TlAgMnCl5 in P-1 was studied in r2SCAN+U+rVV10, where its Tl 6s PDOS per atom integrated over occupied states equals 2.0, its centroid of the occupied Tl 6s PDOS (E_VBM = 0) equals -3.44 eV, its Tl 6p PDOS per atom integrated over occupied states equals 0.7, its Ag 4d PDOS per atom integrated over occupied states equals 9.6, its centroid of the occupied Ag 4d PDOS (E_VBM = 0) equals -3.23 eV and its Mn 3d PDOS per atom integrated over occupied states equals 5.2.
Na4TlCe3S8 in R-3m was studied in DFT (r2SCAN), where its Tl 6s PDOS per atom integrated over occupied states equals 1.5, its Tl 6s-band center vs. EF (occupied states) equals -5.25 eV, its Tl 6p PDOS per atom integrated over occupied states equals 1.3 and its Ce 5d PDOS per atom integrated over occupied states equals 1.8.
NbCoNiB2 in I-4m2 was studied in DFT (r2SCAN), where its Nb 4d PDOS per atom integrated over occupied states equals 4.1, its Nb 4d-band center vs. EF (occupied states) equals -3.49 eV, its Co 3d PDOS per atom integrated over occupied states equals 7.8, its Co 3d-band center vs. EF (occupied states) equals -2.29 eV, its Ni 3d PDOS per atom integrated over occupied states equals 8.7 and its Ni 3d-band center vs. EF (occupied states) equals -3.02 eV.
Within r2SCAN+U, K3Fe2(PO4)3 in C2/c is found to have an O 2p PDOS per atom integrated over occupied states of 5.1 and a centroid of the occupied O 2p PDOS (E_VBM = 0) of -2.74 eV.
GdVOSe2 in C2/m was studied in DFT (r2SCAN), where its Gd 5d PDOS per atom integrated over occupied states equals 1.3, its Gd 5d-band center vs. EF (occupied states) equals -4.29 eV, its Gd 4f PDOS per atom integrated over occupied states equals 7.1, its Gd 4f-band center vs. EF (occupied states) equals -5.42 eV, its V 3d PDOS per atom integrated over occupied states equals 3.5 and its V 3d-band center vs. EF (occupied states) equals -2.15 eV.
Within r2SCAN+U+rVV10, nickel hydrazinium sulfate in P-1 is found to have a Ni 3d PDOS per atom integrated over occupied states of 8.2, a centroid of the occupied Ni 3d PDOS (E_VBM = 0) of -2.45 eV, a N 2p PDOS per atom integrated over occupied states of 3.8, a centroid of the occupied N 2p PDOS (E_VBM = 0) of -6.74 eV, a H 1s PDOS per atom integrated over occupied states of 0.4 and a centroid of the occupied H 1s PDOS (E_VBM = 0) of -7.43 eV.
Within DFT (r2SCAN), BaSr in P63/mmc is found to have a Ba 5p PDOS per atom integrated over occupied states of 6.0.
La(SeO4)F in C2/m was studied in DFT (r2SCAN), where its La 5d PDOS per atom integrated over occupied states equals 1.0, its centroid of the occupied La 5d PDOS (E_VBM = 0) equals -2.82 eV, its La 4f PDOS per atom integrated over occupied states equals 0.2, its centroid of the occupied La 4f PDOS (E_VBM = 0) equals -1.74 eV, its Se 4p PDOS per atom integrated over occupied states equals 1.4 and its centroid of the occupied Se 4p PDOS (E_VBM = 0) equals -5.10 eV.
Sc4MgRu2Ga in R-3m was studied in DFT (r2SCAN), where its Ga 4p PDOS per atom integrated over occupied states equals 2.8 and its Ga 4p-band center vs. EF (occupied states) equals -2.26 eV.
Within r2SCAN+rVV10, C9H12N4O in P-1 is found to have a N 2p PDOS per atom integrated over occupied states of 3.5 and a centroid of the occupied N 2p PDOS (E_VBM = 0) of -5.10 eV.
ZrVAs in Pnma was studied in DFT (r2SCAN), where its Zr 4d PDOS per atom integrated over occupied states equals 3.3, its Zr 4d-band center vs. EF (occupied states) equals -2.57 eV, its V 3d PDOS per atom integrated over occupied states equals 4.0, its V 3d-band center vs. EF (occupied states) equals -1.84 eV, its As 4s PDOS per atom integrated over occupied states equals 1.5 and its As 4s-band center vs. EF (occupied states) equals -12.40 eV.
C4H6AgF6N2Sb in P21/c was studied in r2SCAN+rVV10, where its C 2p PDOS per atom integrated over occupied states equals 2.7, its centroid of the occupied C 2p PDOS (E_VBM = 0) equals -5.08 eV, its N 2p PDOS per atom integrated over occupied states equals 3.7, its centroid of the occupied N 2p PDOS (E_VBM = 0) equals -3.96 eV, its H 1s PDOS per atom integrated over occupied states equals 0.6 and its centroid of the occupied H 1s PDOS (E_VBM = 0) equals -5.25 eV.